Simulation summary

Compound & Symmetry & Theory & Remark & Result \\
\hline
AuAsTe & Pca2$_1$, No. 29 & optB88-vdW & - & unit cell volume 319.6 Å³; number of atoms in the cell 12 \\
BaAl$_2$O$_4$ (barium aluminum oxide) & P6$_3$22, No. 182 & r2SCAN+rVV10 & - & unit cell volume (Z = 2) 206.4 Å³; volume per atom 14.74 Å³ \\
Hf$_2$N (dihafnium nitride) & R$\bar{3}$m, No. 166 & DFT-r2SCAN & - & volume of the conventional unit cell (hexagonal axes, 9 atoms) 139.4 Å³ \\
VLi$_6$Br$_4$Cl$_4$ & I4/mmm, No. 139 & PET-OMat-S (machine-learned potential) & - & unit cell volume 613.8 Å³; number of atoms in the cell 30 \\
PrNi & Cmcm & DFT-PBE & - & volume of the unit cell 180.3 Å³; number of formula units Z 4 \\
V$_3$MnO$_9$ & C2/c, No. 15 & r2SCAN+U & - & unit cell volume 781.6 Å³; number of formula units Z 4 \\
AgAuPt$_3$ & P$\bar{1}$, No. 2 & DFT-PBEsol & - & volume of the unit cell 156.6 Å³; number of atoms in the cell 10 \\
K2MgO2 & Ibam & DFT-r2SCAN & - & conventional cell volume (Z = 4) 336.8 Å³ \\
In$_3$BP$_4$ & P$\bar{4}$3m, No. 215 & GFN1-xTB (tight binding) & - & volume of the unit cell 179.0 Å³; number of atoms in the cell 8 \\
GaTi$_2$ & P6$_3$/mmc, No. 194 & r2SCAN+rVV10 & - & conventional cell volume 95.10 Å³; number of atoms in the cell 6 \\
Cs2PdH4 & P42/mnm & DFT (LDA) & - & cell volume 304.5 Å³; number of formula units Z 2 \\
Zn$_2$PdNb & P4/mmm, No. 123 & r2SCAN+SOC & - & cell volume V 59.68 Å³; number of formula units Z 1 \\
Pb$_2$HfGeO$_8$ & Pmmm, No. 47 & PET-MAD-S 1.6 (machine-learned potential) & - & conventional cell volume 150.2 Å³; number of atoms in the cell 12 \\
ZnAl & Cm, No. 8 & BEEF-vdW & - & conventional cell volume 193.2 Å³; number of formula units Z 6 \\
SnIn & P$\bar{1}$, No. 2 & DFT-PBEsol & - & volume of the conventional unit cell (2 atoms) 52.20 Å³ \\
MoLa$_2$LiO$_6$ & P2$_1$/c, No. 14 & DFT-r2SCAN & - & cell volume V (Z = 2) 250.6 Å³; volume per atom 12.53 Å³ \\
Al$_2$CuIr & Cmme, No. 67 & HSE12s+SOC & - & volume of the unit cell 212.0 Å³; number of formula units Z 4 \\
PbMgBa & P4/nmm, No. 129 & HSE12 & - & unit cell volume 204.6 Å³; number of formula units Z 2; volume per atom 34.10 Å³ \\
LiNa$_3$H$_{12}$Si$_8$O$_{24}$ & P1, No. 1 & DFT-PBEsol & doubtful: the cell isn't fully relaxed & unit cell volume 512.0 Å³; number of formula units Z 1 \\
Sn$_2$Cu$_2$NiAg$_3$ & Amm2, No. 38 & DFT (LDA) & - & unit cell volume (16 atoms) 245.2 Å³; volume per atom 15.33 Å³ \\
Ti$_3$As$_2$S$_6$ & R$\bar{3}$m, No. 166 & r2SCAN+rVV10 & - & cell volume V (hexagonal axes, Z = 3) 657.4 Å³ \\
CuNiRhSc & F$\bar{4}$3m, No. 216 & DFT-r2SCAN & - & conventional cell volume (16 atoms) 220.2 Å³ \\
Ni$_2$LuSi$_2$ & I4/mmm, No. 139 & PET-OMat-S (machine-learned potential) & - & conventional cell volume (Z = 2) 144.8 Å³ \\
CrSr$_2$TeO$_6$ & P$\bar{1}$, No. 2 & PBE+U & - & unit cell volume (10 atoms) 133.6 Å³; volume per atom 13.36 Å³ \\
RhO(OH) & P21/c & DFT-r2SCAN & - & conventional cell volume (Z = 4) 132.0 Å³ \\
AlSc$_2$N$_3$ & I4/mmm, No. 139 & DFT-PBEsol & - & unit cell volume (12 atoms) 124.5 Å³ \\
MnK$_2$I$_6$ & Fm$\bar{3}$m, No. 225 & DFT-PBEsol & - & unit cell volume 1318 Å³; number of atoms in the cell 36; volume per atom 36.60 Å³ \\
MoW$_2$TaS$_8$ & Pmm2, No. 25 & DFT (LDA) & - & cell volume (12 atoms) 204.6 Å³ \\
Al$_4$NP$_2$As & Cm, No. 8 & MACE-MPA-0 (machine-learned potential) & - & unit cell volume (16 atoms) 292.0 Å³ \\
FePS & P2$_1$/c, No. 14 & r2SCAN+rVV10 & - & unit-cell volume 155.0 Å³; number of atoms in the cell 12 \\
ScAgCaSe$_3$ & P2$_1$/m, No. 11 & DFT-r2SCAN & - & cell volume V (Z = 2) 276.1 Å³ \\
Pt$_2$Ni$_2$GeSi$_3$ & Pm, No. 6 & DFT-PBE & - & unit cell volume 114.3 Å³; number of formula units Z 1 \\